First-principles data

Au(100)–single-layer BiOI interface by r2SCAN+rVV10 → Wad (unrelaxed) 0.478 J m⁻², interfacial separation d_int 3.085 Å, contact work function 5.206 eV, change in E_vac after adding the 2D layer -0.753 eV
PdTe2–single-layer InSe interface by r2SCAN+rVV10 → Wad (unrelaxed) 0.287 J m⁻², interfacial separation d_int 3.181 Å, contact work function 4.792 eV, change in E_vac after adding the 2D layer -0.042 eV
TiS2–single-layer GaSe interface by r2SCAN+rVV10 → Wad (unrelaxed) 0.239 J m⁻², interfacial separation d_int 3.40 Å, contact work function 5.98 eV, change in E_vac after adding the 2D layer -0.272 eV
monolayer ZrSe3 on Ca2N by r2SCAN+rVV10 (remark: the sheet didn't stay whole) → Wad (unrelaxed) 2.61 J m⁻², interfacial separation d_int 2.53 Å, contact work function 3.57 eV, change in E_vac after adding the 2D layer 1.63 eV
monolayer MoS2 on Tl(0001) by r2SCAN+rVV10 → Wad (unrelaxed) 0.498 J m⁻², interfacial separation d_int 3.063 Å, contact work function 3.558 eV, change in E_vac after adding the 2D layer 0.902 eV
monolayer SnSe2 on TiTe2 by r2SCAN+rVV10 → Wad (unrelaxed) 0.301 J m⁻², interfacial separation d_int 3.264 Å, contact work function 5.032 eV, change in E_vac after adding the 2D layer 0.261 eV
Sc(10-10)–single-layer WSe2 interface by r2SCAN+rVV10 (remark: the sheet didn't stay whole) → Wad (unrelaxed) 2.35 J m⁻², interfacial separation d_int 2.01 Å, contact work function 3.68 eV, change in E_vac after adding the 2D layer 0.624 eV
monolayer ZrS2 on Co(0001) by r2SCAN+rVV10 → Wad (unrelaxed) 1.42 J m⁻², interfacial separation d_int 2.01 Å, contact work function 5.12 eV, change in E_vac after adding the 2D layer 0.0802 eV